| formula | symmetry | functional | Seebeck coefficient α at 300 K without doping [μV K⁻¹] | Seebeck coefficient α at 600 K without doping [μV K⁻¹] | Seebeck coefficient α at 900 K without doping [μV K⁻¹] |
|---|---|---|---|---|---|
| Ba₃In₂O₅Te | No. 123 | HSE06+SOC | -362 | -216 | -161 |